Calculated properties

## film of TiGa3(112) on ZnPdF6(01-12)
r²SCAN+rVV10 results
shortest nearest-neighbour distance across the interface: 1.88 Å
dipole potential step across the interface: -3.47 eV

## P41212 SiO2(100) on I-42m Cu2ZnGeSe4(101)
r²SCAN+rVV10 results
shortest nearest-neighbour distance across the interface: 1.79 Å

## film of Al(100) on WO3(001)
r²SCAN+rVV10 results
shortest nearest-neighbour distance across the interface: 1.77 Å
dipole potential step across the interface: -1.52 eV

## film of CuAl2(110) on SnF4(001)
r²SCAN+rVV10 results
shortest nearest-neighbour distance across the interface: 1.66 Å
dipole potential step across the interface: -2.61 eV

## Pnma IrGe(011) on P212121 BaSiO3(001)
r²SCAN+rVV10 results
shortest nearest-neighbour distance across the interface: 1.93 Å
dipole potential step across the interface: 2.46 eV

## film of Al(110) on Zn2SiO4(21-31)
r²SCAN+rVV10 results
shortest nearest-neighbour distance across the interface: 1.75 Å
dipole potential step across the interface: -0.131 eV

## film of Pt(100) on AgAuF4(100)
r²SCAN+rVV10 results
shortest nearest-neighbour distance across the interface: 2.28 Å
dipole potential step across the interface: -0.979 eV

## Fm-3m HfN(100) on I41md NbAs(001), fit 2
r²SCAN+rVV10 results
shortest nearest-neighbour distance across the interface: 2.31 Å

## film of YZn(100) on SrSnO3(010)
r²SCAN+rVV10 results
shortest nearest-neighbour distance across the interface: 2.10 Å
dipole potential step across the interface: -0.19 eV

## Im-3m Nb(110) on R-3m GeSb2Te4(0001)
r²SCAN+rVV10 results
shortest nearest-neighbour distance across the interface: 2.74 Å
dipole potential step across the interface: 0.16 eV

## film of Ru7B3(10-10) on MgF2(100)
r²SCAN+rVV10 results
shortest nearest-neighbour distance across the interface: 2.24 Å
dipole potential step across the interface: -0.269 eV

## film of SrBi2Ta2O9(100) on BaI2(100)
r²SCAN+rVV10 results
shortest nearest-neighbour distance across the interface: 2.77 Å

## film of CoB(110) on SrSnO3(010), fit 4
r²SCAN+rVV10 results
shortest nearest-neighbour distance across the interface: 1.39 Å
dipole potential step across the interface: 1.25 eV

## film of NbSe2(0001) on hexagonal Si3N4(10-10)
r²SCAN+rVV10 results
shortest nearest-neighbour distance across the interface: 2.45 Å
dipole potential step across the interface: -0.86 eV

## film of Mo3Ge(100) on Ca4P2O(001)
r²SCAN+rVV10 results
shortest nearest-neighbour distance across the interface: 2.45 Å
dipole potential step across the interface: 1.53 eV

## Pmmn Cu3Sn(100) on R3m InGaZnO4(11-20)
r²SCAN+rVV10 results
shortest nearest-neighbour distance across the interface: 2.07 Å
dipole potential step across the interface: 0.22 eV

## film of ZrRh3(110) on Bi2Al4O9(010)
r²SCAN+rVV10 results
shortest nearest-neighbour distance across the interface: 2.04 Å
dipole potential step across the interface: 0.13 eV

## film of TaB(010) on As2Te3(100)
r²SCAN+rVV10 results
shortest nearest-neighbour distance across the interface: 2.31 Å
dipole potential step across the interface: 0.07 eV

## film of Ni3Si(111) on RbDyS2(0001)
r²SCAN+rVV10 results
shortest nearest-neighbour distance across the interface: 3.32 Å
dipole potential step across the interface: 3.44 eV

## film of Re(10-10) on BaO(100)
r²SCAN+rVV10 results
shortest nearest-neighbour distance across the interface: 1.95 Å
dipole potential step across the interface: 3.90 eV

## film of ZrPtGe(001) on MoSe2(0001)
r²SCAN+rVV10 results
shortest nearest-neighbour distance across the interface: 2.55 Å
dipole potential step across the interface: 0.07 eV

## film of BaPd(010) on CdTe(110)
r²SCAN+rVV10 results
shortest nearest-neighbour distance across the interface: 2.65 Å
dipole potential step across the interface: -2.26 eV

## film of TiSi2(021) (Cmcm) on rhombohedral LaAlO3(11-20)
r²SCAN+rVV10 results
shortest nearest-neighbour distance across the interface: 1.71 Å
dipole potential step across the interface: 1.56 eV

## Fm-3m LaBi(100) on P-4m2 InGaP2(112) [zincblende (110)]
r²SCAN+rVV10 results
shortest nearest-neighbour distance across the interface: 2.64 Å
dipole potential step across the interface: -0.77 eV

## film of NiSi2(111) on InGaN2(010) [wurtzite (10-10)]
r²SCAN+rVV10 results
shortest nearest-neighbour distance across the interface: 1.81 Å
dipole potential step across the interface: 0.624 eV

## film of Ni(110) on hexagonal CdS(11-20)
r²SCAN+rVV10 results
shortest nearest-neighbour distance across the interface: 2.23 Å
dipole potential step across the interface: 0.0266 eV

## film of Ni3N(0001) on SnO2(100), fit 2
r²SCAN+rVV10 results
shortest nearest-neighbour distance across the interface: 1.85 Å
dipole potential step across the interface: -1.03 eV

## film of Au(111) on Na2O(111)
r²SCAN+rVV10 results
shortest nearest-neighbour distance across the interface: 2.90 Å
dipole potential step across the interface: 2.24 eV

## P3121 GeO2(10-11) on P213 RuSi(100)
r²SCAN+rVV10 results
shortest nearest-neighbour distance across the interface: 1.69 Å

## film of tetragonal YSi2(001) on CaHI(001)
r²SCAN+rVV10 results
shortest nearest-neighbour distance across the interface: 3.72 Å
dipole potential step across the interface: 0.46 eV

## P4/mmm FePt(001) on Fm-3m PbSe(100)
r²SCAN+rVV10 results
shortest nearest-neighbour distance across the interface: 2.41 Å

## Pmmn CuTe(001) on I41/amd TiO2(112)
r²SCAN+rVV10 results
shortest nearest-neighbour distance across the interface: 3.25 Å
dipole potential step across the interface: -0.91 eV